DFT results

monoclinic gallium(III) oxide, pair made of oxygen-site carbon and gallium-site calcium (CO–CaGa); HSE06 (remark: the host may rearrange around C_O–Ca_Ga(+3); C_O–Ca_Ga(+3) may not be converged; shallow levels aren't counted); highest stable charge: 3 e
Cu2O (space group Pn-3m), Mg on Cu's site next to Zn on Cu's site; HSE06 (remark: shallow levels aren't counted); highest stable charge: 2 e
wurtzite GaN (space group P63mc), P on N's site next to a vacancy of N; HSE06 (remark: shallow levels aren't counted); highest stable charge: 3 e; lowest stable charge: -1 e
ferroelectric orthorhombic hafnia, pair made of hafnium-site aluminum and hafnium-site tantalum (AlHf–TaHf); HSE06 (remark: shallow levels aren't counted); highest stable charge: 2 e
bixbyite indium(III) oxide, pair made of indium-site magnesium and indium-site titanium (MgIn–TiIn); HSE06 (remark: the host may rearrange around Mg_In–Ti_In(+2); shallow levels aren't counted); highest stable charge: 2 e
C-type yttria, pair made of oxygen-site nitrogen and oxygen-site nitrogen (NO–NO); HSE06 (remark: N_O–N_O(+4) may not be converged; the host may rearrange around N_O–N_O(+4); shallow levels aren't counted); highest stable charge: 4 e
bromellite (beryllium oxide), pair made of beryllium-site lithium and hydrogen at an interstitial site (Li_Be–H_i); HSE06 (remark: shallow levels aren't counted); highest stable charge: 1 e; lowest stable charge: -2 e
molybdenite (molybdenum disulphide) (space group No. 194), pair made of sulfur-site chlorine and molybdenum-site rhenium (ClS–ReMo); HSE06 (remark: shallow levels aren't counted); highest stable charge: 2 e; lowest stable charge: 0 e
MgO (space group Fm-3m), B on Mg's site next to Ti on Mg's site; HSE06 (remark: B_Mg–Ti_Mg can rearrange into a lower defect; shallow levels aren't counted); highest stable charge: 3 e
IGZO (space group No. 10), pair made of indium-site hafnium and fluorine at an interstitial site (Hf_In–F_i), an ordered alloy; HSE06 (remark: Hf_In–F_i(+2) can rearrange into a lower defect; Hf_In–F_i can rearrange into a lower defect; shallow levels aren't counted); highest stable charge: 2 e
HZO (space group No. 7), pair made of hafnium-site silicon and hafnium-site silicon (SiHf–SiHf), an ordered alloy; HSE06 (remark: the host may rearrange around Si_Hf–Si_Hf(+2); shallow levels aren't counted); highest stable charge: 2 e
m-zirconium dioxide, pair made of zirconium-site niobium and a vacant zirconium site (NbZr–VZr); HSE06 (remark: the host may rearrange around Nb_Zr–v_Zr(+1); shallow levels aren't counted); highest stable charge: 1 e
beta-Si3N4 (space group P63/m), C on Si's site next to Hf on Si's site; HSE06 (remark: shallow levels aren't counted); highest stable charge: 1 e
C (space group Fd-3m), As on C's site next to N on C's site; HSE06 (remark: shallow levels aren't counted); highest stable charge: 2 e; lowest stable charge: 0 e